DFT results

compound & space group & method & remark & result \\
\hline
SnO2 & Pbca & rigid-ion Morse (force field) & - & volume of the unit cell (Z = 8) 274.1 Å³ \\
RhCoCu4Al6 & P2/m & GGA-PBEsol & - & volume of the unit cell (12 atoms) 161.4 Å³ \\
BaTi4O9 (BT4) & Pmmn, No. 59 & r²SCAN & - & volume of the unit cell (Z = 2) 348.6 Å³; volume per atom 12.45 Å³ \\
BaNiF4 & Cmc21 & HSE06+D3 & - & volume of the unit cell 346.1 Å³; number of atoms in the cell 24; volume per atom 14.42 Å³ \\
Li2 S6 Si1 Y2 & Cc, No. 9 & r²SCAN & - & volume of the unit cell 973.6 Å³; number of atoms in the cell 44; volume per atom 22.13 Å³ \\
Hg3ZnSe2TeS & Pm & LDA & - & volume of the unit cell (8 atoms) 215.7 Å³ \\
Hf1 N3 Nb1 Ti1 & P3m1, No. 156 & r²SCAN & - & volume of the unit cell 63.76 Å³; number of formula units Z 1; volume per atom 10.63 Å³ \\
Pd6 Sb1 Y1 & P4/mmm, No. 123 & GGA-PBEsol & - & volume of the unit cell (8 atoms) 129.7 Å³; volume per atom 16.22 Å³ \\
HfTiO4 & P-421m & GGA-PBEsol & - & volume of the unit cell 136.0 Å³; number of atoms in the cell 12 \\
Mg2 S4 Se1 Zn3 & I-4m2, No. 119 & PET-MAD-S 1.6 (machine-learned potential) & - & volume of the unit cell 428.1 Å³; number of formula units Z 2 \\
Cs1 I5 Na4 & Immm, No. 71 & PET-MAD-S 1.6 (machine-learned potential) & - & volume of the unit cell (20 atoms) 772.6 Å³; volume per atom 38.63 Å³ \\
P1 S2 & P-3m1, No. 164 & rev-vdW-DF2 & - & volume of the unit cell (Z = 1) 54.39 Å³ \\
As1 Br6 Cs2 Li1 & P4/mmm, No. 123 & GGA-PBEsol & - & volume of the unit cell (Z = 1) 314.5 Å³ \\
In4 Mg1 Mn1 Se8 & R3m, No. 160 & r²SCAN & not the ground state & volume of the unit cell (hexagonal axes) 1086 Å³; number of formula units Z 3; volume per atom 25.86 Å³ \\
Si3 Sn1 & P3m1, No. 156 & r²SCAN & - & volume of the unit cell 93.99 Å³; number of formula units Z 1 \\
Co2 Ga1 Zn1 & P4/mmm, No. 123 & r²SCAN & - & volume of the unit cell (4 atoms) 47.16 Å³ \\
BiAlO3 & P4mm & GGA-PBEsol & - & volume of the unit cell (Z = 1) 58.50 Å³ \\
Co1 Li1 O8 V4 & Imm2, No. 44 & r2SCAN+U & - & volume of the unit cell 290.6 Å³; number of atoms in the cell 28 \\
BaPbZr2O6 & Pmm2 & SevenNet-0 (machine-learned potential) & - & volume of the unit cell 152.9 Å³; number of formula units Z 1 \\
hexagonal Pd2Ge & P-62m, No. 189 & PET-OMat-S (machine-learned potential) & - & volume of the unit cell 138.6 Å³; number of atoms in the cell 9 \\
La2 Pd1 Rh1 Zn1 & P2_1/m, No. 11 & r²SCAN & - & volume of the unit cell (Z = 2) 231.5 Å³ \\
Ge (germanium) & Cmcm, No. 63 & GGA-PBEsol & - & volume of the unit cell (4 atoms) 75.58 Å³ \\
breithauptite (nickel monoantimonide) & P6_3/mmc, No. 194 & GGA-PBE & - & volume of the unit cell (4 atoms) 70.52 Å³; volume per atom 17.63 Å³ \\
Zn2C & P63/mmc & optB88-vdW & - & volume of the unit cell 86.22 Å³; number of formula units Z 2 \\